DFT results

- B2S2O9 [C2]: r2SCAN and r2SCAN+rVV10 (remark: signs depend on the cell's orientation) electronic contribution to the Pockels coefficient r32 0.52 pm/V, electronic contribution to the Pockels coefficient r61 -0.56 pm/V, electronic contribution to the Pockels coefficient r43 0.51 pm/V, electronic contribution to the Pockels coefficient r12 -0.56 pm/V, electronic contribution to the Pockels coefficient r41 -0.30 pm/V, electronic contribution to the Pockels coefficient r22 -0.04 pm/V
- TaAl3Sr3Si2O14 [P321, #150]: DFT (r2SCAN) (remark: signs depend on the cell's orientation) electronic contribution to the Pockels coefficient r11 0.35 pm/V, electronic contribution to the Pockels coefficient r41 0.00 pm/V
- SnCuSm3S7 [P63, #173]: DFT (r2SCAN) (remark: signs depend on the cell's orientation) electronic contribution to the Pockels coefficient r33 0.48 pm/V, electronic contribution to the Pockels coefficient r13 0.17 pm/V, electronic contribution to the Pockels coefficient r51 0.18 pm/V, electronic contribution to the Pockels coefficient r41 0.00 pm/V
- CuDy3GeS7 [P63, #173]: DFT (r2SCAN) (remark: signs depend on the cell's orientation) electronic contribution to the Pockels coefficient r33 0.25 pm/V, electronic contribution to the Pockels coefficient r13 0.29 pm/V, electronic contribution to the Pockels coefficient r51 0.30 pm/V, electronic contribution to the Pockels coefficient r41 0.00 pm/V
- FeSi4P4 [P1]: DFT (r2SCAN) (remark: signs depend on the cell's orientation) electronic contribution to the Pockels coefficient r22 0.64 pm/V, electronic contribution to the Pockels coefficient r11 0.49 pm/V, electronic contribution to the Pockels coefficient r12 0.22 pm/V, electronic contribution to the Pockels coefficient r32 0.14 pm/V, electronic contribution to the Pockels coefficient r33 0.29 pm/V, electronic contribution to the Pockels coefficient r23 0.21 pm/V
- GaAuS2 [Cc, #9]: DFT (r2SCAN) (remark: signs depend on the cell's orientation) electronic contribution to the Pockels coefficient r13 1.59 pm/V, electronic contribution to the Pockels coefficient r23 -1.91 pm/V, electronic contribution to the Pockels coefficient r42 -1.86 pm/V, electronic contribution to the Pockels coefficient r51 1.73 pm/V, electronic contribution to the Pockels coefficient r21 -0.42 pm/V, electronic contribution to the Pockels coefficient r53 0.06 pm/V
- TiAl2O5 [Cmc21, #36]: DFT (r2SCAN) (remark: signs depend on the cell's orientation) electronic contribution to the Pockels coefficient r51 -0.84 pm/V, electronic contribution to the Pockels coefficient r33 -0.26 pm/V, electronic contribution to the Pockels coefficient r42 -0.15 pm/V, electronic contribution to the Pockels coefficient r13 -0.77 pm/V, electronic contribution to the Pockels coefficient r23 -0.14 pm/V
- Na2SiO3 [Cmc21, #36]: DFT (r2SCAN) (remark: signs depend on the cell's orientation) electronic contribution to the Pockels coefficient r23 -0.03 pm/V, electronic contribution to the Pockels coefficient r42 -0.03 pm/V, electronic contribution to the Pockels coefficient r51 -0.05 pm/V, electronic contribution to the Pockels coefficient r13 -0.05 pm/V
- La3InS6 [P21212]: DFT (r2SCAN) (remark: signs depend on the cell's orientation) electronic contribution to the Pockels coefficient r63 0.13 pm/V, electronic contribution to the Pockels coefficient r41 0.13 pm/V, electronic contribution to the Pockels coefficient r52 0.14 pm/V
- Ba2TiGe2O8 [P4bm]: DFT (r2SCAN) (remark: signs depend on the cell's orientation) electronic contribution to the Pockels coefficient r51 1.23 pm/V, electronic contribution to the Pockels coefficient r13 1.19 pm/V, electronic contribution to the Pockels coefficient r33 -0.54 pm/V
- GaZn2AgO4 [I-42m, #121]: DFT (r2SCAN) (remark: signs depend on the cell's orientation) electronic contribution to the Pockels coefficient r63 -11.2 pm/V, electronic contribution to the Pockels coefficient r41 -11.5 pm/V
- sulvanite (VCu3S4): DFT (r2SCAN) (remark: signs depend on the cell's orientation) electronic contribution to the Pockels coefficient r41 0.32 pm/V
- CuYSe2 [P3m1, #156]: DFT (r2SCAN) (remark: signs depend on the cell's orientation) electronic contribution to the Pockels coefficient r33 3.01 pm/V, electronic contribution to the Pockels coefficient r22 -0.93 pm/V, electronic contribution to the Pockels coefficient r51 -0.20 pm/V, electronic contribution to the Pockels coefficient r13 -0.19 pm/V
- Al2CaSi6O16 [P1, #1]: DFT (r2SCAN) (remark: signs depend on the cell's orientation) electronic contribution to the Pockels coefficient r22 -0.03 pm/V, electronic contribution to the Pockels coefficient r31 -0.09 pm/V, electronic contribution to the Pockels coefficient r32 0.04 pm/V, electronic contribution to the Pockels coefficient r13 0.05 pm/V, electronic contribution to the Pockels coefficient r41 0.00 pm/V, electronic contribution to the Pockels coefficient r51 0.05 pm/V
- K3WO(SH)S3 [Pmn21]: r2SCAN and r2SCAN+rVV10 (remark: signs depend on the cell's orientation) electronic contribution to the Pockels coefficient r13 -0.93 pm/V, electronic contribution to the Pockels coefficient r51 -1.05 pm/V, electronic contribution to the Pockels coefficient r42 0.23 pm/V, electronic contribution to the Pockels coefficient r23 0.21 pm/V, electronic contribution to the Pockels coefficient r33 -0.33 pm/V
- GaIn7P8 [F-43m, #216]: r2SCAN and r2SCAN+rVV10 (remark: signs depend on the cell's orientation) electronic contribution to the Pockels coefficient r41 2.92 pm/V
- Ho3CuSiS7 [P63]: DFT (r2SCAN) (remark: signs depend on the cell's orientation) electronic contribution to the Pockels coefficient r33 -0.54 pm/V, electronic contribution to the Pockels coefficient r13 -0.05 pm/V, electronic contribution to the Pockels coefficient r51 -0.05 pm/V, electronic contribution to the Pockels coefficient r41 0.00 pm/V
- SiPN3 [P21, #4]: DFT (r2SCAN) (remark: signs depend on the cell's orientation) electronic contribution to the Pockels coefficient r22 -0.52 pm/V, electronic contribution to the Pockels coefficient r43 0.54 pm/V, electronic contribution to the Pockels coefficient r32 0.50 pm/V, electronic contribution to the Pockels coefficient r12 0.37 pm/V, electronic contribution to the Pockels coefficient r61 0.35 pm/V, electronic contribution to the Pockels coefficient r41 0.00 pm/V
- Y7LuO12 [I212121, #24]: DFT (r2SCAN) (remark: signs depend on the cell's orientation) electronic contribution to the Pockels coefficient r52 -0.04 pm/V, electronic contribution to the Pockels coefficient r63 -0.04 pm/V, electronic contribution to the Pockels coefficient r41 -0.04 pm/V
- TaAg3Se4 [P-43m, #215]: r2SCAN and r2SCAN+rVV10 (remark: signs depend on the cell's orientation) electronic contribution to the Pockels coefficient r41 0.45 pm/V